DFT results

With r²SCAN+rVV10 and r²SCAN, we obtain for MgIn2SnAs4 in I-42m a mean electronic permittivity of 10.97.
Calculations on KSe3 in C2 with r²SCAN+rVV10 and r²SCAN yield a mean electronic permittivity of 7.50.
With r²SCAN+rVV10 and r²SCAN, we obtain for BiSb3Te6 in R-3m a mean electronic permittivity of 33.24.
Calculations on Pb5Zr3Ti2O15 in Cmm2 with r²SCAN yield a mean electronic permittivity of 5.76.
Calculations on half-Heusler ScNiBi with r²SCAN yield a mean electronic permittivity of 19.56.